Calculated properties

r2SCAN+rVV10 gives IrCoK2S4 (space group P2/m) a magnetization M of 0.0 μ_B/atom.
DFT (r2SCAN) predicts that Cd4SrCs (space group Imm2) has a magnetization M of 0.0 μ_B/atom.
HSE06+D3 gives BiSF (space group R3m) a magnetization M of 0.0 μ_B/atom.
DFT (r2SCAN) gives InCu3Pd4 (space group P4/mmm) a magnetization M of 0.0 μ_B/atom.
DFT (r2SCAN) gives TiFe2P2 (space group I4/mmm) a magnetization M of 0.0 μ_B/atom.
DFT (r2SCAN) predicts that ZnNi (space group Cmmm) has a magnetization M of 0.0 μ_B/atom.
r2SCAN+U gives beta2-UNa2F6 a magnetization M of 0.0 μ_B/atom.
r2SCAN+rVV10 predicts that BiNa3S4 (space group P6_3/mmc) has a magnetization M of 0.0 μ_B/atom.
hybrid DFT (HSE06) predicts that AlMgSiN3 (space group Cc) has a magnetization M of 0.0 μ_B/atom.
DFT (PBEsol) predicts that Zr3Hf3N (space group P31m) has a magnetization M of 0.0 μ_B/atom.
r2SCAN+rVV10 gives AgRbBr3 (space group I4/mmm) a magnetization M of 0.0 μ_B/atom.
hybrid DFT (HSE06) gives barium diselenide (space group I4/mcm) a magnetization M of 0.0 μ_B/atom.
DFT (PBE) predicts that Al2PtFe3 (space group P-3m1) has a magnetization M of 1.0 μ_B/atom.
optB86b-vdW gives RhSiI (space group P4/nmm) a magnetization M of 0.0 μ_B/atom.
r2SCAN+rVV10 predicts that YPrCl6 (space group P-6) (remark: 4f moments left out) has a magnetization M of 0.0 μ_B/atom.
r2SCAN+U gives MnLa2GeO6 (space group R-3) a magnetization M of 0.0 μ_B/atom.